DFT results

| Crystal | Space group | Method | Remark | Result |
|---|---|---|---|---|
| Co2IrTa2 | P4/mbm, tetragonal | r²SCAN | - | energy above hull 21 meV/atom; cohesive energy 6.82 eV/atom; states at Fermi level 0.37 per eV per atom; unenhanced Sommerfeld coefficient 4.40 mJ/(mol K²); density 15.91 g/cm³; formation energy with spin-orbit coupling -0.336 eV/atom |
| EuCo2Al9 | P6/mmm | r²SCAN | - | energy above hull 0.0 meV/atom; cohesive energy 4.07 eV/atom; states at Fermi level 0.16 per eV per atom; unenhanced Sommerfeld coefficient 4.6 mJ/(mol K²); density 4.14 g/cm³ |
| Ni6GeSi | Fm-3m | r²SCAN, harmonic | - | ratio of the lowest phonon gap's upper edge to its lower (1 if there is no gap) by r2SCAN 1; zero-point energy by r2SCAN 39.5 meV per atom; vibrational entropy at 298 K by r2SCAN 216.0 J/(mol K); harmonic heat capacity per volume at 298 K by r2SCAN 3.52 MJ/(m³·K) |
| Ga4MnRe3Si4 | I4mm, tetragonal | PBEsol+DMFT | - | electronic heat capacity coefficient γ 1.15 mJ/(mol K²) |
| IrMg4RuSi2 | P-6m2, hexagonal | r²SCAN | - | energy above hull 24 meV/atom; cohesive energy 4.19 eV/atom; states at Fermi level 0.43 per eV per atom; unenhanced Sommerfeld coefficient 8.08 mJ/(mol K²); density 5.53 g/cm³; formation energy with spin-orbit coupling -0.486 eV/atom |
| Cu4Al with Bi on 1 of 4 Al sites | - | r²SCAN | it fails the test of stability | volume change on forming from the elements -3.30 %; heat of formation -0.0027 eV/atom; energy above competing phases 0.1184 eV/atom |
| Rh2CoAl3 | Cmmm | PBEsol+DMFT | - | electronic heat capacity coefficient γ 5.940 mJ/(mol K²) |
| CaMgSe2 | R-3m, rhombohedral | r²SCAN | - | lowest optical phonon at the zone centre (negative if imaginary) 116.6 cm⁻¹; mean linear thermal expansion coefficient at 300 K 15.57 10⁻⁶/K; thermal expansion coefficient across the c axis at 300 K 16.00 10⁻⁶/K; thermal expansion coefficient along the c axis at 300 K 14.70 10⁻⁶/K; mean Grüneisen parameter at 300 K 1.625; heat capacity at constant pressure at 300 K 96.80 J/(mol K) |